Simulation summary

1. BiCaClO₂ (space group I4mm, tetragonal): HSE06+D3 unit cell volume (Z = 2) 176.1 Å³
2. SrCa2Ga (space group P4/mmm): DFT (LDA) conventional cell volume (4 atoms) 129.5 Å³
3. K6Li4Ba5Mg5H30 (space group P1): DFT-r2SCAN unit-cell volume (50 atoms) 704.0 Å³
4. Ge₄PdSc₅ (space group P4/mmm, tetragonal): DFT-r2SCAN cell volume 185.7 Å³, number of formula units Z 1, volume per atom 18.57 Å³
5. Ge₂Ni₄PdPt₃Ti₂ (space group I4mm, tetragonal): DFT-r2SCAN unit-cell volume (Z = 2) 335.8 Å³, volume per atom 13.99 Å³
6. InSb₂Se₃ (space group P3̄m1, trigonal): vdW-DF-cx conventional cell volume (12 atoms) 319.4 Å³
7. cubic Laves phase Cr₂Hf: DFT-r2SCAN volume of the unit cell 374.6 Å³, number of atoms in the cell 24
8. Cl₆SnZr (space group R3̄, rhombohedral): DFT-HSE06 cell volume (hexagonal axes) 702.2 Å³, number of formula units Z 3, volume per atom 29.26 Å³
9. AlAs₃Sr₃ (space group Cmce, orthorhombic): r2SCAN+rVV10 unit-cell volume (Z = 8) 1592 Å³
10. Nb₃Ti (space group P4/mmm, tetragonal): DFT-PBEsol unit cell volume (4 atoms) 68.88 Å³, volume per atom 17.22 Å³
11. AlCu₂Nb (space group P4/mmm, tetragonal): DFT-r2SCAN unit cell volume 55.20 Å³, number of atoms in the cell 4
12. barium hexafluoronickelate(IV) (space group R3̄m, rhombohedral): PET-OMAD-S (machine-learned potential) cell volume V (hexagonal axes) 321.6 Å³, number of formula units Z 3
13. hafnium ditelluride (space group P3̄m1, trigonal): PBE+D3(BJ) conventional cell volume (Z = 1) 85.69 Å³
14. CuLi₁₁Nb₄O₄₈Te₈Zr₄ (space group P1, triclinic): r2SCANh unit cell volume (Z = 1) 835.2 Å³, volume per atom 10.99 Å³
15. calomel (mercurous chloride): rev-vdW-DF2 cell volume 222.8 Å³, number of atoms in the cell 8
16. IrMg₂ (space group I4/mcm, tetragonal): DFT-r2SCAN cell volume V 223.8 Å³, number of formula units Z 4
17. L10 GaTi (space group P4/mmm, tetragonal): PET-OMat-S (machine-learned potential) volume of the unit cell 31.51 Å³, number of atoms in the cell 2, volume per atom 15.75 Å³
18. BiCsTe₂ (space group R3̄m, rhombohedral): r2SCAN+rVV10 unit-cell volume (hexagonal axes, Z = 3) 484.8 Å³, volume per atom 40.40 Å³
19. YGa6Sb3Se6 (space group P63mc): r2SCAN+rVV10 unit cell volume 895.4 Å³, number of atoms in the cell 32
20. CMoN₄Ti₄ (space group Imm2, orthorhombic): SevenNet-0 (machine-learned potential) volume of the unit cell (Z = 2) 195.2 Å³
21. Co₁₆FeNi (space group C2/m, monoclinic): EAM (force field) unit cell volume 401.9 Å³, number of formula units Z 2
22. Cu₄HfO₄ (space group Pcca, orthorhombic): DFT-r2SCAN unit-cell volume (Z = 4) 457.6 Å³
23. rock-salt indium nitride: PET-OMAD-S (machine-learned potential) volume of the unit cell 100.6 Å³, number of atoms in the cell 8, volume per atom 12.58 Å³
24. K4ICl7 (space group P1): DFT-PBEsol unit-cell volume 403.0 Å³, number of formula units Z 1
25. CsO₈SbV₂ (space group P3̄, trigonal): DFT-r2SCAN volume of the conventional unit cell 208.9 Å³, number of atoms in the cell 12
26. Cl₄Sb₄Se₃Te (space group P3m1, trigonal): DFT (LDA) unit cell volume (Z = 1) 324.4 Å³
27. Ge₂NbNi (space group P4/nmm, tetragonal): DFT-PBEsol unit cell volume (Z = 2) 116.5 Å³
28. aluminum antimonide (space group Cmcm, orthorhombic): PET-OMat-S (machine-learned potential) unit cell volume (Z = 4) 197.4 Å³
29. Ag₂GeMgTe₄ (space group C2, monoclinic): DFT (LDA) conventional cell volume 484.6 Å³, number of formula units Z 2
30. GeLi₂MgTe₄ (space group I4̄, tetragonal): DFT-HSE06 unit cell volume 500.5 Å³, number of atoms in the cell 16
31. Ni5Ga6 (space group Immm): DFT-PBEsol cell volume V 275.9 Å³, number of formula units Z 2
32. Co₃NbSb₃V₂ (space group Imm2, orthorhombic): DFT-PBE unit cell volume (Z = 2) 306.4 Å³